Task: estimate the MACE-MPA-0 (machine-learned potential) result for La<sub>2</sub>PdAgGe<sub>2</sub> (#187).
Answer: cell volume 145.0 Å³ and number of atoms in the cell 6

Task: estimate the DFT (r2SCAN) result for NaAg<sub>7</sub>Cr<sub>8</sub>Zr<sub>8</sub>S<sub>32</sub> (#42).
Answer: cell volume 4637 Å³, number of formula units Z 4 and volume per atom 20.70 Å³